With DFT-r2SCAN, we obtain for rhombohedral Li2Si [R-3m] a rigidity modulus of 27 GPa and a Young's modulus of elasticity of 64 GPa. Experimentally, Li2Si (phase not stated) has a Young's modulus of 68 GPa (approximate, read from a plot, nanoindentation).
With DFT-HSE06, we obtain for monoclinic KTaOBr4 [C2] a computed minimum direct energy gap of 3.29 eV and a computed SOC-corrected band gap of 3.21 eV.
Calculations on monoclinic PS [C2/c] (at 2 GPa) with PET-MAD-S 1.6+D3(BJ) (machine-learned potential) (remark: without LO-TO splitting) yield a highest optical phonon frequency at Γ of 463 cm⁻¹.
Calculations on KNbO3/Ba0.5Ca0.5TiO3 on SrTiO3(001) with a dielectric-dependent hybrid+SOC (remark: this method failed a lab check: barrier for electrons) yield an electron barrier from the first layer into the second layer of 0.620 eV.
Calculations on orthorhombic Pt2TlSn [Pmmn] with DFT-r2SCAN yield a V_zz(Tl) of 21.9 ×10²¹ V/m², an EFG asymmetry parameter η at the Tl site of 0.40, a V_zz(Sn) of 8.69 ×10²¹ V/m² and an EFG asymmetry parameter η at the Sn site of 0.19.
Calculations on rhombohedral YAuSTe [R-3m] with r²SCAN+D3(BJ) yield a wavenumber of the lowest-lying optical phonon at the Brillouin zone centre (negative if imaginary) of 25.58 cm⁻¹.
With DFT-PBEsol, we obtain for monoclinic Fe2Co5Ni5 [C2/m] (-0.5% biaxial strain in the (010) plane) a volume of 10.5 Å³/atom.
With r²SCAN with HSE06 band edges, we obtain for Ga on In's site in Cu3In2GaSe6 [C2] (site 2b at 0 0.75 0.5, in the growth that favours it most) a formation energy at the VBM for charge state 0 of 0.00 eV.